{"compound": "Th(SO4)2·9H2O", "space_group": "No. 11", "method": "r2SCAN+rVV10", "electron density of states mass [m_e]": 23, "effective density of conduction states at 300 K [per cm³]": 2.8e+21, "distance to the next conduction band [eV]": 0.00, "hole mass [m_e]": 21, "hole density of states mass [m_e]": 13, "effective density of valence states at 300 K [per cm³]": 1.1e+21}
{"compound": "InGaBi2", "space_group": "P3m1", "method": "hybrid DFT (HSE06)", "theoretical band gap [eV]": 0.00}